Computed values

r2SCAN+U run on Y₂MnO₄(AsO₄) (I4̄m2, No. 119), (110) slab, top layer 2 O, then YMn, from the bulk band edges finished: CBM depth below vacuum = 5.23 eV
DFT (r2SCAN) run on MoCrFe (Imma, No. 74) finished: net magnetization = 0.00 Bohr magnetons per atom
HSE06+D3 run on C₁₆H₄F₆As₂S₂ (P1̄, No. 2) finished: crystal density = 2.225 g/cc, mean NN distance = 1.345 angstrom, unit-cell parameter a = 3.935 angstrom, b = 6.219 angstrom, length of lattice vector c = 16.29 angstrom, mean As-site bond distance (CN = 2) = 1.869 angstrom
DFT (r2SCAN) run on Gd₂Zn₁₇ (R3̄m, No. 166) finished: real part of the dielectric function at 633 nm = -0.01, imaginary part of the dielectric function at 633 nm = 28
r2SCAN+U run on ZnInTiF6 (C2/c) finished: principal component of the electric field gradient at the zinc site = 1.69 ×10²¹ V/m², ηQ(Zn) = 0.01, Zn NQCC (absolute value) = 4.97 MHz, highest Zn NQR frequency = 1.49 MHz, principal component of the electric field gradient at the indium site = -1.90 ×10²¹ V/m², ηQ(In) = 0.36
r2SCAN+rVV10 run on a-(TiO₂)₀.₇₀₇(PbO)₀.₂₀₇(Nb₂O₅)₀.₀₈₇ (remark: a learned potential made the glass) finished: amorphous limit of thermal conductivity (Cahill–Pohl) at 300 K = 0.92 W/(m K), Cahill-Pohl lower limit to the thermal conductivity at high T = 1.0 W/(m K), compressional wave velocity = 4.93 km/s, shear wave velocity = 2.59 km/s
r2SCAN + spin-orbit coupling run on V₄Cr₃Ir (P4/mmm, No. 123) finished: orbital moment μL of V for spins parallel to the c axis = -0.026 Bohr magnetons, V orbital moment for magnetization along the a axis = -0.026 Bohr magnetons
MACE-MPA-0 (machine-learned potential) run on Ca₂HfVSb₄ (P2/m, No. 10) finished: mean atomic volume = 27.1 Å^3/atom